Simulation summary

ZnCuP2O7 (space group P-1) was studied in HSE, where its calculated E_gap equals 4.2 eV. Within r²SCAN+rVV10 and r²SCAN, defect chalcopyrite mercury gallium telluride (space group I-4) is found to have an elastic constant C16 of 0.0 GPa. Within r²SCAN+rVV10, a film of cubic TiC(100) on cubic InAs(100) is found to have a minimum interfacial distance of 1.90 angstrom and an interface dipole potential step ΔV of -0.44 eV. BeGeN2 (space group Pmc21) was studied in HSE, where its formation energy from the elements equals -0.7 eV atom⁻¹. ZrTiNb4Cd2 (space group P-4m2) (1 + 1 superlattice) was studied in r²SCAN, where its mean density of states in a window of roughly ±0.4 eV centred on E_F equals 1.137 states/eV per atom. NbTiGe (space group I4/mmm) was studied in GGA-PBEsol, where its mean density of states in a window of roughly ±0.2 eV centred on E_F equals 0.536 states/eV per atom, its G_VRH equals 41.25 GPa, its VRH-averaged elastic modulus E equals 113.7 GPa, its single-crystal elastic constant C11 equals 186.1 GPa, its single-crystal elastic constant C12 equals 180.8 GPa and its single-crystal elastic constant C13 equals 85.16 GPa. rhenium trioxide (space group P6/mmm) (keeping the WO3 lattice) was studied in r²SCAN+SOC, where its mean density of states in a window of roughly ±0.2 eV centred on E_F equals 0.204 states/eV per atom and its mean Fermi velocity ⟨v_F⟩ equals 7.023 10⁵ m/s. Within r²SCAN with HSE06 band edges, Nd on Sr's site in SrSnO3 (space group Cmcm) (in the growth that favours it most) is found to have a formation energy at the VBM for charge state +1 of -2.74 eV and a formation energy at the VBM for charge state 0 of 1.36 eV. Within r²SCAN+rVV10, ScLiK2Br6 (space group P4/mbm) (remark: doubtful: it includes the strain energy of another functional's geometry) is found to have a relative energy E_rel (reference: I4/m ordering) of 53.19 meV/atom. Within HSE, a statistically disordered mixed crystal of Cu2ZnSn0.375Ge0.625S4 (space group I-4) is found to have a calculated E_gap of 1.6 eV. NiCo3Sb12 (space group R-3) was studied in r²SCAN, where its N(E_F) including spin-orbit coupling equals 0.30 per eV per atom. CrIn5Lu6O18 (space group Cm) was studied in r²SCANh, where its formation energy from the elements equals -2.9 eV atom⁻¹.